According to DFT-r2SCAN, YRh2Si (space group P63/mmc) has a unit-cell volume of 396.2 Å³, a number of atoms in the cell of 24 and a volume per atom of 16.51 Å³. At the r2SCAN-L level, CuCN2 (space group P63/mmc) shows a unit-cell volume (Z = 2) of 81.70 Å³. According to vdW-DF, HfRuI2Br4 (space group C2/m) has a unit cell volume (16 atoms) of 568.7 Å³. At the PBE+D3(BJ) level, Al4N3As (space group P3m1) (remark: doubtful: the cell may not be fully relaxed) shows a conventional cell volume of 302.2 Å³ and a number of atoms in the cell of 16. According to DFT-HSE06, CdHg2S2Se (space group Cmc21) has a volume of the unit cell of 646.4 Å³ and a number of atoms in the cell of 24. At the DFT-PBEsol level, CrTe (space group I-4m2) (remark: not the ground state) shows a volume of the unit cell of 100.4 Å³, a number of formula units Z of 2 and a volume per atom of 25.09 Å³. At the DFT-r2SCAN level, LaNiOs (space group Imma) shows a volume of the conventional unit cell of 214.7 Å³, a number of atoms in the cell of 12 and a volume per atom of 17.89 Å³. According to r2SCAN+U, Pb2MnSiO6 (space group P21/m) has a unit cell volume (Z = 2) of 270.0 Å³. According to MACE-MPA-0 (machine-learned potential), MgCdSSe (space group R3m) has a volume of the conventional unit cell (hexagonal axes) of 320.4 Å³ and a number of formula units Z of 3. According to DFT-r2SCAN, Si2AsP (space group Amm2) has a volume of the unit cell (24 atoms) of 413.7 Å³ and a volume per atom of 17.24 Å³. According to DFT-r2SCAN, Ca2PbO3 (space group P-3m1) has a cell volume of 90.90 Å³ and a number of atoms in the cell of 6. According to DFT-HSE06, MgVSe2 (space group C2/m) has a conventional cell volume (8 atoms) of 157.4 Å³ and a volume per atom of 19.67 Å³. At the DFT-r2SCAN level, Ba3SrCa2 (space group P4/mmm) shows a unit-cell volume of 339.4 Å³ and a number of atoms in the cell of 6. According to DFT-r2SCAN, Gd2C (space group P-3m1) has a cell volume (Z = 1) of 70.38 Å³ and a volume per atom of 23.46 Å³. At the PET-OMAD-S (machine-learned potential) level, Ga6P5As (space group Cm) shows a volume of the unit cell of 492.3 Å³ and a number of atoms in the cell of 24. At the DFT-PBEsol level, In3AlP3As (space group P3m1) shows a unit cell volume of 197.9 Å³, a number of atoms in the cell of 8 and a volume per atom of 24.73 Å³. According to DFT-PBEsol, ZrNi2As2 (space group I4/mmm) has a cell volume V (10 atoms) of 147.1 Å³. At the r2SCAN+U level, Ni13RuO14 (space group R-3) shows a unit cell volume (hexagonal axes, 84 atoms) of 777.8 Å³. According to r2SCAN+U+rVV10, CoThCl6 (space group P-31c) has a conventional cell volume (Z = 2) of 439.4 Å³. According to DFT-HSE06, BaSrCa4P2Sb2 (space group I4mm) has a conventional cell volume of 736.4 Å³ and a number of formula units Z of 2. At the DFT-r2SCAN level, Mg17Al11Ge (space group Cm) shows a unit-cell volume (Z = 2) of 1143 Å³ and a volume per atom of 19.70 Å³. According to GAM, Hf5Se (space group C2/m) has a conventional cell volume (Z = 2) of 257.9 Å³. According to DFT-PBEsol, LaSi2TaO8 (space group I-4m2) has a unit-cell volume of 282.1 Å³, a number of atoms in the cell of 24 and a volume per atom of 11.75 Å³. At the DFT-HSE06 level, Ac2Se3 (space group I-42d) shows a unit-cell volume (80 atoms) of 2468 Å³. According to PET-OMat-S (machine-learned potential), antifluorite Na2Se has a unit cell volume (12 atoms) of 322.1 Å³. At the DFT-r2SCAN level, Ni2RhCu (space group Pmmm) shows a unit cell volume (Z = 1) of 46.88 Å³ and a volume per atom of 11.72 Å³. At the DFT-PBE level, MnCo4Ni3 (space group P-4m2) shows a unit-cell volume of 88.88 Å³ and a number of formula units Z of 1. According to GFN1-xTB (tight binding), Pb4HgSe3Te2 (space group R3m) has a unit cell volume (hexagonal axes) of 808.7 Å³ and a number of atoms in the cell of 30. At the PBEsol+D3 level, KLiBi2O6 (space group R32) shows a volume of the unit cell (hexagonal axes) of 415.5 Å³ and a number of atoms in the cell of 30. At the DFT-r2SCAN level, HfWO4 (space group I41md) shows a cell volume V (24 atoms) of 284.5 Å³ and a volume per atom of 11.86 Å³. At the DFT-r2SCAN level, Co2PdZn2 (space group P4/nmm) shows a cell volume V of 127.2 Å³ and a number of atoms in the cell of 10. According to r2SCAN+rVV10, Cs2MnCl4F2 (space group I4/mmm) has a cell volume V of 472.5 Å³ and a number of formula units Z of 2.